cesium tetrabromopalladate(II) (P4/mmm) / r²SCAN+rVV10 / unit cell volume (7 atoms): 285.0 Å³
MgPb3S4 (C2/m) / HSE06 / unit cell volume: 391.6 Å³ / number of formula units Z: 2
HfTaSe4 (P2/m) / PBE+D3(BJ) / unit cell volume (6 atoms): 134.3 Å³
Rh4MgLa2Ge3 (P-4m2) / r²SCAN / unit cell volume (10 atoms): 188.4 Å³
MoCu2TlCl8 (P-1) / r²SCAN+U+rVV10 / unit cell volume (12 atoms): 297.4 Å³
Mg23Eu6C (Fm-3m) / PBE+U / unit cell volume: 3185 Å³ / number of formula units Z: 4
Ga3Zn3Au2 (R32) / SG4 / unit cell volume (hexagonal axes): 375.5 Å³ / number of formula units Z: 3
W3TiKSi8N16 (P-6m2) / r²SCAN / unit cell volume: 351.5 Å³ / number of atoms in the cell: 29